First-principles data

r2SCAN+U gives CoGa2O5 (space group P-1) a unit cell volume of 689.3 Å³ and a number of formula units Z of 8.
PBEsol gives bcc lithium a unit cell volume (2 atoms) of 40.50 Å³ and a volume per atom of 20.25 Å³.
r2SCAN predicts that MnPd8 (space group I4/mmm) has a unit cell volume (Z = 2) of 268.3 Å³.
LC-ωPBE+SOC gives bixbyite alumina (space group Ia$\bar{3}$, #206) a unit cell volume (80 atoms) of 697.5 Å³.
r2SCAN gives monoclinic TaNi$_{4}$Ga (space group C2/m, #12) a unit cell volume of 145.1 Å³, a number of atoms in the cell of 12 and a volume per atom of 12.09 Å³.
PET-OMat-S+D3(BJ) (machine-learned potential) gives AlSI (space group Pmn21) a unit cell volume (Z = 2) of 173.2 Å³.
HSE06 gives orthorhombic Pd$_{5}$Bi (space group Cmme, #67) a unit cell volume of 390.4 Å³ and a number of formula units Z of 4.
PBEsol predicts that rhombohedral NaIrS$_{2}$ (space group R$\bar{3}$m, #166) has a unit cell volume (hexagonal axes, 12 atoms) of 255.0 Å³ and a volume per atom of 21.25 Å³.
PET-OMat-S (machine-learned potential) gives orthorhombic Ba$_{2}$CdS$_{3}$ (space group Pnma, #62) a unit cell volume (Z = 4) of 702.3 Å³.
PBEsol predicts that thortveitite (Sc2Si2O7) (space group C2/m) has a unit cell volume (22 atoms) of 253.5 Å³.
LDA predicts that BaSn2 (space group Imma) has a unit cell volume (Z = 4) of 380.5 Å³.
PBEsol predicts that rhombohedral CsInPb$_{2}$F$_{6}$ (space group R3, #146) has a unit cell volume (hexagonal axes, Z = 3) of 612.7 Å³.
PBE+U gives monoclinic RbCuFeF$_{6}$ (space group C2/c, #15) a unit cell volume (Z = 4) of 581.4 Å³.
r2SCAN gives monoclinic lead phosphate (space group C2/c, #15) a unit cell volume of 793.0 Å³ and a number of formula units Z of 4.
MACE-MPA-0 (machine-learned potential) predicts that monoclinic KLaTi$_{2}$O$_{6}$ (space group C2/m, #12) has a unit cell volume (20 atoms) of 344.8 Å³.
r2SCAN+U gives trigonal SrNiTeO$_{6}$ (space group P312, #149) a unit cell volume of 118.7 Å³ and a number of formula units Z of 1.